Simulation summary

## HgAg$_{2}$SiTe$_{3}$Se (#8)
r2SCAN+rVV10 results
mean onsite force constant of the silver atoms: 54 N/m
mean onsite force constant of the mercury atoms: 60 N/m
mean onsite force constant of the silicon atoms: 186 N/m
mean onsite force constant of the tellurium atoms: 116 N/m
mean onsite force constant of the selenium atoms: 123 N/m